DFT results

monoclinic VTiNaF$_6$ (C2/c) by r²SCAN+U shifted to the HSE06 gap → refractive index at long wavelengths 1.49, electronic permittivity 2.21, refractive index at 589 nm 1.50, birefringence at long wavelengths 0.045, birefringence at 589 nm 0.056, Abbe number 36
LaNb2Ru2 (I4/mmm) by r2SCAN meta-GGA → nearest neighbours (Nb–Ru) 2.58 Å, nearest neighbours (La–Ru) 3.40 Å
tetragonal CoMn$_3$ (P4/mmm), (110)-oriented surface, 5.9 Å film by GGA-PBEsol (remark: doubtful) → net moment 1.10 μB per atom
orthorhombic GaZnCa (Pnma) by r2SCAN meta-GGA → reflectance (450 nm) 57 %, reflectance (550 nm) 62 %, reflectance (633 nm) 56 %, reflectance (650 nm) 56 %
trigonal In$_2$Mg$_2$CaBa (P$\bar{3}$m1) by r2SCAN meta-GGA → wavelength (dip in reflectance) 540 nm, reflectance (dip in reflectance) 47 %
hexagonal VCaB$_4$ (P6/mmm), (11$\bar{2}$0)-oriented surface, 7.6 Å film by GGA-PBEsol → calculated band gap 0.00 eV
monoclinic Tl$_2$KRbBr$_4$ (P2/m) by r²SCAN+rVV10 → hole mass (at 8° from the normal to the bc plane) 2.1 m_e, hole mass (along b) 3.4 m_e, hole mass (at 8° from c) 4.0 m_e
hexagonal Ta$_3$SnS$_6$ (P6$_3$/mcm) by r2SCAN meta-GGA → vibrational free energy (50 K) 43 meV/atom, vibrational free energy (100 K) 40 meV/atom, vibrational free energy (200 K) 25 meV/atom, vibrational free energy (298 K) 1 meV/atom, vibrational free energy (600 K) -114 meV/atom, vibrational free energy (1000 K) -324 meV/atom
monoclinic C$_{14}$H$_{10}$O$_6$U (C2/m) by r²SCAN+rVV10 → elastic constant (C11) 14.4 GPa, elastic constant (C12) 4.7 GPa, elastic constant (C13) 11.0 GPa, elastic constant (C22) 62.4 GPa, elastic constant (C23) 17.9 GPa, elastic constant (C33) 38.3 GPa
orthorhombic InCs$_3$P$_2$ (Ibam) by r2SCAN meta-GGA → lowest optical phonon at the zone centre (negative if imaginary) 33.18 cm⁻¹
triclinic C$_{10}$H$_{14}$AuF$_3$N$_5$O$_2$P (P$\bar{1}$) by r²SCAN+rVV10 → electrons per atom (filled shells, F 2p) 5.1, band centre from the valence band top (filled shells, F 2p) -6.45 eV
tetragonal Al$_5$RuLa (P4/mmm) by r2SCAN meta-GGA → states at the Fermi level per eV per atom of its element (La 5d) 0.42, states at the Fermi level per eV per atom of its element (La 4f) 0.071, states at the Fermi level per eV per atom of its element (Ru 4d) 0.51, states at the Fermi level per eV per atom of its element (Al 3p) 0.22